Computed values

## cubic Ir7Y4Ge6 (space group Im-3m)
r2SCAN results
remark: metallic, and in good metals electrons carry most of the heat
Pugh's ductility index (B/G): 1.64
longitudinal elastic wave velocity (vl): 5.05 km/s
shear sound velocity: 2.93 km/s
average sound speed v_avg: 3.25 km/s
characteristic Debye temperature Θ: 375 K
κL,min: 0.91 W/(m K)

## triclinic PdCs4Ge2O7 (space group P-1)
r2SCAN results
electron mass 7° off the [011] direction: 1.6 mₑ
electron effective mass at 8° from the normal to the bc plane: 6.4 mₑ
electron mass 4° off the [01−1] direction: 19 mₑ

## monoclinic C34H18O2 (space group C2)
r²SCAN+rVV10 results
energy above the ground-state hull: 194 meV/atom
cohesive energy (E_coh): 5.75 eV per atom
mass density: 1.44 g/cm^3

## monoclinic CuGe2As3 (space group Cc)
HSE06 results
calculated direct gap Eg^dir: 0.12 eV

## tetragonal InGaP2 (001) [zincblende (100)] grown on tetragonal Zn3P2 (001)
r²SCAN+rVV10 results
ideal work of separation (W_sep): 0.797 J/m²
shortest interfacial contact distance: 2.40 Å
potential step due to the interface dipole: 0.0246 eV

## orthorhombic RbCsAs3 (space group Fmmm), Sr_Cs center, on 1 of 6 sublattice sites
r2SCAN results
substitution energy E_sub: 0.43 eV

## amorphous Ta–Ti–O (26.8 at.% Ta, 2 at.% Ti and 71.1 at.% O)
r²SCAN+rVV10 results
remark: a learned potential made the glass
Cahill-Watson-Pohl minimum thermal conductivity at room temperature: 0.75 W/(m K)
Cahill-Pohl minimum thermal conductivity at high temperature: 0.80 W/(m K)
longitudinal elastic wave speed: 3.92 km/s
S-wave velocity: 2.21 km/s

## monoclinic Ag7Ca3Ge4 (space group C2/m)
r2SCAN results
calculated bandgap energy: 0.00 eV

## monoclinic ZnCuF5 (space group P2_1/c)
r2SCAN results
hole effective mass along a: 4.4 mₑ
hole effective mass along the b axis: 6.5 mₑ

## orthorhombic Cu5Pd6V (space group Cmmm), (010) surface plane, film 17.5 angstroms in thickness
PBEsol results
surface energy per unit area: 1.79 J/m²

## orthorhombic RuTiGe (space group Ima2)
r²SCAN with spin–orbit coupling results
remark: The undoped crystal's own electrons and holes change the coefficient by 10 μV/K or more up to 10²¹ per cm³ at 300 K, up to 10²¹ at 600 K and up to 10²¹ at 900 K, and the second set's often at heavier doping and lower temperature too. Those values, of which some even have their sign reversed, hang on the overlap, and on giving electrons and holes the same relaxation time. HSE06 gives these bands no gap
undoped electrical conductivity over relaxation time at room temperature: 59 ×10¹⁸ per Ω m s
undoped electrical conductivity over relaxation time at 600 K: 59 ×10¹⁸ per Ω m s
undoped electrical conductivity over relaxation time at 900 K: 60 ×10¹⁸ per Ω m s

## Li4AlRuO6 (space group C2)
r2SCAN results
electron mass parallel to the b-axis: 3.3 mₑ
me* along a: 11 mₑ
conduction-band effective mass normal to the (001) plane: 16 mₑ

## YbF3 (space group Pnma), at 600 K
r2SCAN results
100 × F_cubic/F_harmonic at classical thermal displacements: 23
percentage contribution of four-phonon processes to the scattering of heat-carrying phonons: 9
percentage of lattice thermal conductivity from wave-like tunnelling: 25

## orthorhombic Zn5Au5Ba2 (space group Amm2)
r2SCAN results
single-crystal elastic constant C44: 19.1 GPa
single-crystal elastic constant C55: 26.7 GPa
single-crystal elastic constant C66: 25.0 GPa

## monoclinic ZnPd3B (space group Cc)
r2SCAN results
Vzz at the Zn nucleus: -3.89 ×10²¹ V/m²
EFG asymmetry parameter η at the Zn site: 0.12
unsigned quadrupole coupling constant (QCC) of Zn: 11.5 MHz
highest ν_NQR(Zn): 3.43 MHz
Vzz at the B nucleus: 0.63 ×10²¹ V/m²
EFG asymmetry parameter η at the B site: 0.30

## hexagonal Ti4N2AsSb (space group P-6m2)
PBEsol results
electron-phonon resistivity at 300 K: 23.6 μΩ·cm